{"compound": "Ba1 Ca1 O6 Ti1 Zr1", "space_group": "F-43m, no. 216", "method": "LDA+U", "unit cell volume [Å³]": 510.7, "number of atoms in the cell": 40}
{"compound": "Ba-Pd-Ga compound BaPd6Ga4", "space_group": "P-6m2, no. 187", "method": "r²SCAN", "unit cell volume [Å³]": 188.9, "number of formula units Z": 1, "volume per atom [Å³]": 17.17}
{"compound": "C2 N2 Nb1 V3", "space_group": "Pmm2, no. 25", "method": "r²SCAN", "unit cell volume (Z = 1) [Å³]": 75.92}
{"compound": "CdHgTe2", "space_group": "P3m1", "method": "Stillinger-Weber (force field)", "unit cell volume (4 atoms) [Å³]": 135.4, "volume per atom [Å³]": 33.84}